First-principles data

r²SCAN+U predicts that VNbPaO6 in P-31c has a field gradient Vzz (Nb) of 0.25 ×10²¹ V/m², a field gradient's asymmetry (Nb) of 0.00, a quadrupole coupling size (Nb) of 1.96 MHz, a highest NQR line (Nb) of 0.326 MHz, a field gradient Vzz (V) of -0.014 ×10²¹ V/m² and a field gradient's asymmetry (V) of 0.00.
r²SCAN+rVV10 predicts that NbClF8 in Pcca has a mean Bader charge (Nb) of 3.15 e, a mean Bader charge (Cl) of 1.48 e and a mean Bader charge (F) of -0.58 e.
r2SCAN meta-GGA predicts that Ga10PdSr3O20 in C2/m has an electrons per atom (filled shells, O 2p) of 5.0 and a band centre from the valence band top (filled shells, O 2p) of -2.49 eV.
DFT (PBEsol) gives AlHgY2 in P4/mmm a density of states within about 0.2 eV of the Fermi level of 0.605 states/eV per atom, a mean Fermi velocity of 3.527 10⁵ m/s, a shear modulus (Hill average) of 33.74 GPa, a Young's modulus (Hill average) of 87.38 GPa, an elastic constant C11 of 95.84 GPa and an elastic constant C12 of 51.61 GPa.
MS0 predicts that the Ti_La defect in FeLa2LiO6 in R-3 (1 out of 8) (remark: not the ground state) has a calculated widest gap near the Fermi level of 0.660 eV and a calculated gap between filled and empty levels of 0.660 eV.
r²SCAN+rVV10 predicts that a (1 0 -1)-oriented surface of C3H6N7NaO2 in C2/c (a half layer of Na termination above N) has a calculated gap at face of 4.42 eV.
r²SCAN+rVV10 gives Ni5AsSe2 in I4/mmm an electrons per atom (filled shells, Se 4p) of 4.4 and a band centre from the Fermi level (filled shells, Se 4p) of -4.30 eV.
r²SCAN with HSE06 band edges predicts that the Mo_Nb defect in Nb2O14S3 in Pna21 (on the 4a site, fractional coordinates 0.06, 0.12, 0) (remark: Its formation energy is below zero at every Fermi level, so either the crystal takes up this defect in bulk, or a competing phase that would limit it isn't listed) has a unpaired electrons (charge +1) of 0.00 and a unpaired electrons (charge 0) of 1.
r2SCAN meta-GGA gives LaAu4Al in Cmmm a wavelength (dip in reflectance) of 410 nm and a reflectance (dip in reflectance) of 33 %.
r2SCAN meta-GGA gives RuCrB8 in P21212 a largest atomic moment of 0.86 μB, a magnetisation of 0.00 T, a size of the spin polarisation at Fermi level of 0.00 % and a lead of parallel spins over the best other order of -11 meV per magnetic atom.
r2SCAN meta-GGA predicts that CuMo3 in Pm-3n (at the lattice parameters of Mo3Al) has a mean distance to the nearest neighbour of 2.546 Å and a mean distance from the Cu site to its 12 nearest neighbours of 2.765 Å.
r2SCAN meta-GGA predicts that Bi2Ba2Si4O13 in C2/c (for T = 300 K) has a median free path (heat carriers) of 18 nm, a median speed (heat carriers) of 2.1 km/s and a median lifetime (heat carriers) of 8.1 ps.
r²SCAN+rVV10 gives In6BrCl5 in C2/m an energy above hull of 71 meV/atom, a cohesive energy of 2.89 eV/atom and a density of 4.43 g/cm³.
r2SCAN meta-GGA gives AlGa6In in Amm2 a reflectance (450 nm) of 91 %, a reflectance (550 nm) of 91 %, a reflectance (633 nm) of 90 % and a reflectance (650 nm) of 90 %.
r²SCAN+rVV10 predicts that MgY4Se7 in Cm has an electron density of states mass of 0.78 m_e, an effective density of conduction states at 300 K of 1.7e+19 per cm³, a distance to the next conduction band of 0.48 eV, a hole mass of 0.62 m_e, a hole density of states mass of 0.86 m_e and an effective density of valence states at 300 K of 2e+19 per cm³.
r²SCAN+rVV10 predicts that Rb2Y2HfS6 in C2/m has a mean Bader basin volume (Rb) of 28.0 Å³, a mean Bader basin volume (Y) of 14.3 Å³, a mean Bader basin volume (Hf) of 12.4 Å³ and a mean Bader basin volume (S) of 32.7 Å³.
r²SCAN+rVV10 predicts that Ag2HfTe3 in P21/m has an exfoliation energy of 18.5 meV/Å², an exfoliation energy of 77 meV/atom, a layer ionisation energy of 4.72 eV and a layer electron affinity of 4.30 eV.
HSE06 hybrid DFT gives NaTl2CuF8 in P-1 a calculated band gap of 0.00 eV.
r²SCAN+rVV10 predicts that C7H19Cl2CuN3 in P-1 has a formation energy of -0.27 eV per atom.
r2SCAN meta-GGA gives Na6Zn(SO4)4·2H2O in P-1 an energy above hull of 0.0 meV/atom, a cohesive energy of 4.17 eV/atom and a density of 2.79 g/cm³.
r²SCAN + SOC predicts that La2RaBr8 in C2/m has a valence spin splitting of 0.00 meV, a valence spin splitting coefficient α of 0.00 eV Å, a conduction spin splitting of 0.00 meV and a conduction spin splitting coefficient α of 0.00 eV Å.
r²SCAN+rVV10 gives PdSb3 in Im-3 an electrons per atom (filled shells, Pd 4d) of 9.2, a band centre from the Fermi level (filled shells, Pd 4d) of -4.17 eV, an electrons per atom (filled shells, Sb 5s) of 1.7, a band centre from the Fermi level (filled shells, Sb 5s) of -9.65 eV, an electrons per atom (filled shells, Sb 5p) of 3.2 and a band centre from the Fermi level (filled shells, Sb 5p) of -3.56 eV.
r2SCAN meta-GGA gives SnGe2O4 in P42/mbc (for T = 300 K) a lattice thermal conductivity of 9.1 W/(m K), an isotopically pure lattice thermal conductivity of 9.3 W/(m K), a lattice thermal conductivity in 100 nm grains of 4.7 W/(m K), a lattice thermal diffusivity of 4.1 mm²/s, an isochoric heat capacity of 2.21 MJ/(m³ K) and a heat capacity weighted anharmonic linewidth percent of frequency of 2.1.
HSE06 + SOC gives CaBaTe2 in R-3m a undoped Seebeck coefficient (900 K) of -281 μV/K.